r2SCAN+rVV10 predicts that Ba4Gd2Cd3S10 in Cmc21 has an elastic constant C<sub>44</sub> of 20.8 GPa, an elastic constant C<sub>55</sub> of 31.6 GPa and an elastic constant C<sub>66</sub> of 28.0 GPa.